Computed values

With r²SCAN+D3(BJ), we obtain for titanium monofluoride (space group R-3m, No. 166) (under biaxial strain of -2% in the (0001) plane) a cell volume per atom of 12.6 Å3/atom.
With r²SCAN, we obtain for Ag2 Au3 Sn1 (space group Cmmm, No. 65) a bare plasma frequency ωpl of 7.02 eV, a r.m.s. Fermi speed of 11.0 ×10⁵ m/s, a λ × ρ0 of 11.4 ×10⁻¹⁶ Ω m², a minimum plasma frequency of 6.31 eV, a maximum plasma frequency of 7.42 eV and an electrical resistivity times electron mean free path (ρ·λ) for transport along the best axis of 10.6 ×10⁻¹⁶ Ω m².
Calculations on Hf1 S2 Se2 Zr1 (space group P1, No. 1) with r²SCAN+rVV10 yield a D_calc of 5.669 g cm⁻³, a mean NN distance of 2.589 Å, a unit cell dimension a of 7.423 Å, a b-axis length of 7.423 Å and a cell length c of 12.63 Å.
Calculations on SrIn6Sn5 (space group Immm) with r²SCAN yield an ε′(633 nm) of -30 and an absorptive part ε2 of the complex permittivity for 633 nm light of 33.
With LDA, we obtain for Ag2ZnAlTe4 (space group Ama2) a near-Fermi-level density of states (DOS, window half-width ≈ 0.4 eV) of 0.340 states/eV per atom.
Calculations on the largely disordered HfPt/a-Al2O3 interface, with 7 O/nm² at the interface with r²SCAN (remark: a learned potential made the glass) yield a workfunction of the detached gate metal of 4.676 eV.
Calculations on CuHg2AlS4 (space group I-4) with r²SCAN with HSE06 band edges yield a Fermi-level limit for hole doping measured upward from the top of the valence band of 0.33 eV and an n-type doping limit below the CBM of 0.10 eV.
Calculations on Np1 O6 Rb2 Zr1 (space group Fm-3m, No. 225) with r²SCAN+U yield a formation energy relative to the convex hull of 45 meV atom⁻¹ and a D_calc of 6.63 g cm⁻³.
With PBEsol, we obtain for C1 Ge2 Si5 (space group I-42m, No. 121) (under +0.75% shear between [110] and [001]) an E_strained − E_unstrained of 0.271 meV atom⁻¹ and a shear stress σs of 0.658 GPa.
With r²SCAN, we obtain for Al9 Au2 Ca3 (space group Immm, No. 71) a ⟨q_Bader⟩(Ca) of 1.32 e, a ⟨q_Bader⟩(Au) of -2.64 e and a ⟨q_Bader⟩(Al) of 0.14 e.
Calculations on O7 P1 Sr2 V1 (space group Cm, No. 8) with r²SCAN yield a Raman shift Δν̃ of the most intense peak of 967 cm^-1, an area fraction of the most intense Raman line in per cent of 17, a differential Raman cross section per unit volume of the strongest line of 59 ×10⁻⁹ per cm per sr, a summed Raman efficiency ΣS_i (all peaks) of 350 ×10⁻⁹ per cm per sr and a mean optical dielectric constant of 2.94.
Calculations on Nb3Se5Cl7 (space group P21/m) with r²SCAN+rVV10 yield an electron effective mass of 14.00 mₑ.
Calculations on wurtzite ZnS (space group P63mc) (-1% biaxial strain in the (10-10) plane) with M06-2X yield a calculated minimum vertical band gap of 6.223 eV. Experimentally, unstrained ZnS (2H, P63mc) has a band gap of 3.91 eV (2 K, gap at Gamma).
Calculations on Cu6 In1 Sb1 (space group P-6m2, No. 187) with PBEsol yield a min. optical phonon freq. at Γ (imag. as negative) of 82.73 cm^-1, an e-ph resistivity at 300 K (I ∥ ab) of 10.58 μΩ cm, a c-axis ρe-ph at 300 K of 8.657 μΩ cm, a λep of 0.330 and an electronic MFP λe (T = 300 K) of 11.39 nm.
Calculations on Ba12 Ca1 Sr3 (space group P4/mmm, No. 123) with r²SCAN yield a modulus of rigidity of 4.1 GPa, a Young's modulus of 10.8 GPa, a Poisson ratio (ν) of 0.32, a D_calc of 3.17 g cm⁻³, a bulk modulus (K) of 9.7 GPa and a universal anisotropy factor AU of 5.3.
With G0W0 from r²SCAN, we obtain for scheelite-type SrMoO4 (space group I41/a) a fast impact-ionisation onset E_onset (electrons, G0W0) of 9.89 eV, a calculated Eg (G0W0, as used in the ionization rates) of 6.18 eV, a G0W0 onset energy for rapid impact ionization by hot holes of 13.8 eV and an electron lifetime τ(Ec + 15 eV) from G_0W_0 of 1.36 fs.
With HSE06, we obtain for Cs1 Gd1 Te3 Zn1 (space group Cmcm, No. 63) a calculated largest energy gap near the Fermi level of 1.967 eV, a calculated electronic gap between occupied and empty levels of 1.967 eV and a maximum atom-resolved spin moment of 7.066 μ_B. When it is measured, the band gap is 2.12 eV (orthorhombic, approximate).
With r²SCAN+rVV10, we obtain for F3 H4 N1 O1 Ti1 (space group Pma2, No. 28) an occupation n_2p per O atom of 4.9, an occupied O 2p band center relative to the valence band maximum of -1.00 eV, an occupation n_2p per F atom of 5.6 and an occupied F 2p band center relative to the valence band maximum of -2.98 eV.
Calculations on the random-alloy phase of Pt0.762Ir0.238S2 (space group P-3m1, No. 164) with r²SCAN+rVV10 yield a cell volume per atom of 17.6 Å3/atom.
Calculations on Ba1 Mn2 N1 P1 (space group Cmcm, No. 63) with r²SCAN yield an absolute value of the nuclear quadrupole coupling constant of manganese of 46.7 MHz, a highest-frequency Mn NQR line of 13.7 MHz, a principal component of the electric field gradient at the phosphorus site of -0.88 ×10²¹ V/m², an asymmetry parameter of the electric field gradient at P of 0.99, a principal component of the electric field gradient at the nitrogen site of 0.128 ×10²¹ V/m² and an asymmetry parameter of the electric field gradient at N of 0.12.
Calculations on Ag1 O5 Pa1 Si1 (space group C2/c, No. 15) with r²SCAN yield a principal component of the electric field gradient at the silver site of -12.8 ×10²¹ V/m², an asymmetry parameter of the electric field gradient at Ag of 0.73, a principal component of the electric field gradient at the protactinium site of 23.5 ×10²¹ V/m², an asymmetry parameter of the electric field gradient at Pa of 0.27, a principal component of the electric field gradient at the silicon site of 0.68 ×10²¹ V/m² and an asymmetry parameter of the electric field gradient at Si of 0.94.
Calculations on F6 Sn1 Zr1 (space group Fm-3m, No. 225) with r²SCAN with spin–orbit coupling yield an energy separation of the spin-split valence bands of 0.00 meV, a valence-band spin-splitting coefficient α of 0.00 eV Å, a SOC-induced conduction-band spin splitting of 0.00 meV and a spin-splitting parameter α of the conduction band of 0.00 eV Å.
Calculations on Cu4 O5 W1 (space group I-4, No. 82) with r²SCAN+rVV10 yield a magnetic moment per atom of 0.00 μB per atom.
With r²SCAN+U, we obtain for Ni3 O5 Zr1 (space group Pmma, No. 51) a highest magnetic moment on any atom of 1.66 μ_B, a saturation magnetization of 0.00 T and an energetic preference for ferromagnetism over the lowest-lying alternative ordering of -108 meV per magnetic atom.